DFT results

- MnI2 (space group P-3m1): r2SCAN+rVV10 crystal density 5.12 g/cm³, formation energy with respect to competing phases -313 meV/atom, atomization energy per atom 2.94 eV/atom [expt.: density 5.04 g/cm³ (hexagonal, 298 K), cohesive energy 2.64 eV per atom (heats of formation)]
- Zn3MnTe4 (space group R3m): DFT (r2SCAN) crystal density 5.40 g/cm³, formation energy with respect to competing phases 4 meV/atom, atomization energy per atom 2.66 eV/atom
- Rb2BiInF6 (space group #12): DFT (r2SCAN) crystal density 4.57 g/cm³, atomization energy per atom 3.78 eV/atom
- NaBrF2 (space group #166): DFT (PBE) crystal density 3.02 g/cm³, formation energy with respect to competing phases 19 meV/atom, atomization energy per atom 2.88 eV/atom
- Li3HS (space group P63/mmc): DFT (PBE) crystal density 1.29 g/cm³, formation energy with respect to competing phases 55 meV/atom, atomization energy per atom 2.96 eV/atom
- NaLuSe2 (space group R-3m): DFT (r2SCAN) crystal density 6.02 g/cm³, formation energy with respect to competing phases -148 meV/atom, atomization energy per atom 4.55 eV/atom
- Sr2PdAs2 (space group Immm): DFT (r2SCAN) crystal density 5.73 g/cm³, atomization energy per atom 3.80 eV/atom, D(E_F) 0.236 per eV per atom
- BaCu2O2 (space group #69): DFT (r2SCAN) crystal density 6.62 g/cm³, formation energy with respect to competing phases 112 meV/atom, atomization energy per atom 4.48 eV/atom